Computed values

When Sc2MnAlC in P4/mmm is calculated with r²SCAN, the ΔE_hull is 4 meV per atom, the cohesive energy is 5.04 eV/atom, the total DOS at the Fermi energy is 0.27 per eV per atom, the band-structure Sommerfeld coefficient γ_band is 3.20 mJ/(mol K²) and the theoretical density is 3.80 g/cm³.